formula & symmetry & functional & result \\
\hline
tetragonal LaAuSb$_{2}$ & P4/nmm & rev-vdW-DF2 & unit-cell volume (8 atoms) 208.4 Å³; volume per atom 26.05 Å³ \\
orthorhombic RbNbW$_{2}$O$_{9}$ & Cmm2 & r2SCAN & unit-cell volume (Z = 2) 375.2 Å³ \\
monoclinic selenium & C2/c & r2SCAN+D3(BJ) & unit cell volume 1880 Å³; number of atoms in the cell 64 \\
Sr2Fe2Ge2N & C2/m & r2SCAN & unit-cell volume 274.0 Å³; number of atoms in the cell 14; volume per atom 19.57 Å³ \\
orthorhombic dicobalt carbide & Pbcn & SevenNet-l3i5 (machine-learned potential) & unit cell volume 110.8 Å³; number of formula units Z 4 \\
rosiaite-type lead metaantimonate & - & r2SCAN & unit-cell volume (Z = 1) 132.5 Å³ \\
CePd2Si2 & I4/mmm & PBEsol & cell volume V (10 atoms) 170.6 Å³ \\
KCdTlCl6 & P312 & r2SCAN & volume of the conventional unit cell (Z = 1) 273.0 Å³ \\
tetragonal Li$_{4}$Bi$_{3}$ & I4/mmm & vdW-DF3-opt2 & cell volume 334.3 Å³; number of formula units Z 2 \\
orthorhombic Fr$_{4}$AgBr$_{3}$ & Cmmm & HSE06 & cell volume 871.2 Å³; number of atoms in the cell 16 \\
Co2AgCu & I-4m2 & r2SCAN & unit-cell volume (32 atoms) 407.0 Å³; volume per atom 12.72 Å³ \\
tetragonal GeSiC & I4$_{1}$md & HSE06 & volume of the conventional unit cell 168.4 Å³; number of atoms in the cell 12 \\
cubic Mn$_{2}$FeSn & F-43m & r2SCAN+rVV10 & unit-cell volume 234.8 Å³; number of atoms in the cell 16 \\
orthorhombic PbSi$_{7}$C$_{2}$Ge$_{6}$ & Imm2 & PBEsol & unit cell volume (32 atoms) 592.8 Å³ \\
orthorhombic Mn$_{5}$Sn$_{2}$Si & Cmmm & PET-OMat-S (machine-learned potential) & cell volume V 213.3 Å³; number of formula units Z 2; volume per atom 13.33 Å³ \\
monoclinic Mn$_{3}$FeSb$_{4}$ & P2/m & SevenNet-l3i5 (machine-learned potential) & unit-cell volume 154.8 Å³; number of formula units Z 1; volume per atom 19.35 Å³ \\
trigonal Cd$_{6}$Hg$_{2}$Se$_{5}$Te$_{3}$ & P3m1 & Stillinger-Weber (force field) & conventional cell volume 479.8 Å³; number of formula units Z 1 \\
trigonal Li$_{2}$Cu$_{3}$Zn & P-3m1 & r2SCAN & volume of the conventional unit cell 72.96 Å³; number of formula units Z 1 \\
HgZn5Se2Te4 & P3m1 & Stillinger-Weber (force field) & volume of the unit cell (12 atoms) 327.9 Å³ \\
L12 PtNi$_{3}$ & - & WC & unit cell volume 46.79 Å³; number of atoms in the cell 4 \\
monoclinic MnCo$_{2}$Ni$_{2}$ & C2/m & PBEsol & unit-cell volume 105.0 Å³; number of formula units Z 2 \\
SnSe2 & Pa-3 & PBEsol & volume of the conventional unit cell (12 atoms) 342.0 Å³ \\
diamond cubic tin & - & HSEsol & unit cell volume 272.9 Å³; number of atoms in the cell 8; volume per atom 34.11 Å³ \\
CuRuO3 & P2/m & r2SCAN & cell volume V 854.4 Å³; number of formula units Z 16; volume per atom 10.68 Å³ \\